Calculations on Ga3B3As4Sb2 (P3m1, trigonal) (-1.2% biaxial strain in the (0001) plane) with DFT (r2SCAN) yield a strain normal to the (0001) plane of 0.423 %.

Calculations on PuGa4 (Imma, orthorhombic) with DFT (r2SCAN) yield a resistivity times mean free path along worst axis of 41.5 ×10⁻¹⁶ Ω m².

Calculations on Sc2Ni2Rh4P (I4/mmm, tetragonal) with DFT (r2SCAN) yield a colour CIELAB (L*) of 81, a colour CIELAB (a*) of 0.00, a colour CIELAB (b*) of 9 and a colour CIELAB (C*) of 9.

Calculations on the (110) surface of LaCu5In (Pnnm) with DFT (r2SCAN) yield a surface energy of 1.3 J/m².

With r²SCAN+rVV10, we obtain for Pnnm RuP2(101) on R-3m LaCuO2(01-12) a work of separation of 1.47 J/m², a shortest distance across of 1.67 Å and an interface dipole of 2.03 eV.

Calculations on ErZnAsO (P4/nmm, tetragonal) with DFT (r2SCAN) yield an electronic permittivity of 8.91, an ionic permittivity of 16.8, a refractive index of 2.98, a birefringence of 0.435, a reflectance below the gap of 0.248 and an electronic polarisability of 11.6 Å³ per formula unit.

With r²SCAN+rVV10, we obtain for Na2Si2O5·10H2O (C2, monoclinic) a density of 1.93 g/cm³, an energy above competing phases of 30 meV/atom and a cohesive energy of 4.03 eV/atom.

Calculations on V2FePd5 (Pbam) with DFT (r2SCAN) yield an electrons per atom (filled shells, V 3d) of 3.7, a band centre from the Fermi level (filled shells, V 3d) of -1.85 eV, an electrons per atom (filled shells, Fe 3d) of 6.5, a band centre from the Fermi level (filled shells, Fe 3d) of -3.46 eV, an electrons per atom (filled shells, Pd 4d) of 9.3 and a band centre from the Fermi level (filled shells, Pd 4d) of -3.40 eV.

Calculations on cubic LaAlO3 (Pm-3m) with r²SCAN shifted to the HSE06 gap yield an onset of direct absorption at 10 per μm of 5.93 eV, a direct absorption at 589 nm of 0.00 per μm and an efficiency of an ideal solar cell 0.5 μm thick by direct absorption of 0.0 %.

Calculations on Ag3Ga (Pm-3m, cubic) with DFT (PBEsol) yield an elastic constant C44 of 45.93 GPa, a Poisson's ratio (Hill average) of 0.388, a longitudinal speed of sound in a polycrystal of 3.834 km/s, a transverse speed of sound in a polycrystal of 1.643 km/s and an elastic Debye temperature of 217.6 K.

With r²SCAN+D4, we obtain for Ag3CuS2 (I41/a, tetragonal) (+1.6% biaxial strain in the (001) plane) (remark: doubtful) a hole mass (harmonic mean over directions) of 0.715 m_e.

With r²SCAN+rVV10, we obtain for In2AlAsP2 (P2) a net magnetic moment of 0.0 μB per atom.

Calculations on Pb2HfGeN4 (Cm, monoclinic) with DFT (r2SCAN) yield a volume of 16 Å³ per atom.

With r²SCAN+rVV10, we obtain for Al(100) on BaHfN2(001), lattice match 2 a shortest distance across of 3.92 Å and an interface dipole of 2.38 eV.

Calculations on Y6PTe5 (C2/m, monoclinic) with r²SCAN+rVV10 yield an elastic constant (C44) of 50.0 GPa, an elastic constant (C55) of 50.5 GPa, an elastic constant (C66) of 33.3 GPa, an elastic constant (C15) of -18.9 GPa, an elastic constant (C25) of 18.8 GPa and an elastic constant (C35) of 1.3 GPa.

With DFT (r2SCAN), we obtain for AgSiF6 (P-1) a lowest optical phonon at the zone centre (negative if imaginary) of 92.52 cm⁻¹.

With r²SCAN+U, we obtain for Y2NiRuO6 (P21/c) a rms displacement at 298 K (Ru, a) of 0.057 Å, a rms displacement at 298 K (Ru, b) of 0.052 Å, a rms displacement at 298 K (Ru, c) of 0.056 Å, a rms displacement at 298 K (O, a) of 0.077 Å, a rms displacement at 298 K (O, b) of 0.075 Å and a rms displacement at 298 K (O, c) of 0.078 Å.

Calculations on a slab model of the (110) surface of PdNi4 (about 9 Å thick ({100} on the underlying cubic axes), with Fe for the outermost Pd) with DFT (PBEsol) yield a net magnetic moment of 0.8 μB per atom.

With DD-r²SCANH, we obtain for ordered Mg0.5Zn0.5S (P3m1, trigonal) a calculated band gap of 4.4 eV.

With r²SCAN+U+rVV10, we obtain for ordered Rb0.5K0.5CoBr3 (C2/c, monoclinic) a volume of 34 Å³ per atom.

Calculations on Na2ThP2 (P-3m1, trigonal) with MACE-MPA-0 (machine-learned potential) yield a bulk modulus of 46 GPa.

Calculations on C4H16N2O10 (P-1, triclinic) with r²SCAN+rVV10 yield an electrons per atom (filled shells, C 2p) of 2.3, a band centre from the valence band top (filled shells, C 2p) of -5.74 eV, an electrons per atom (filled shells, H 1s) of 0.4, a band centre from the valence band top (filled shells, H 1s) of -6.61 eV, an electrons per atom (filled shells, O 2p) of 4.6 and a band centre from the valence band top (filled shells, O 2p) of -3.70 eV.

Calculations on ordered Ba0.5Sr0.5Ag (Amm2, orthorhombic) with DFT (r2SCAN) yield an interband ε2 (3 eV) of 4.1 and an interband ε2 (5 eV) of 2.9.

With PBEsol+DMFT, we obtain for Cu substituting for Ge in post-perovskite MgGeO3 (Cmcm) (1 in 6) a largest lasting moment of a d shell in the paramagnet of 0.312 μB and a largest instantaneous moment of a d shell of 0.962 μB.